First-principles data

| formula | space group | theory | remark | formation enthalpy [eV atom⁻¹] |
|---|---|---|---|---|
| HoPt3 | #221 | DFT (PBEsol) | - | -1.05 |
| Hf2PdN | R3m | hybrid DFT (HSE06) | - | -1.16 |
| InGaAlBSb4 | #16 | hybrid DFT (HSE06) | doubtful: it includes the strain energy of another functional's geometry | 0.03 |
| Sr2Pt4AgP3 | #115 | DFT (r2SCAN) | - | -0.78 |
| Ca3Mg2Ag6 | #229 | DFT (r2SCAN) | - | -0.23 |
| Sm4EuNi3C | #59 | DFT (r2SCAN) | - | -0.24 |
| BaCaGe4O10 | #1 | r²SCAN+D3(BJ) | doubtful: it includes the strain energy of another functional's geometry | -2.27 |
| Cu3Al5 | C2/m | optPBE-vdW | - | -0.11 |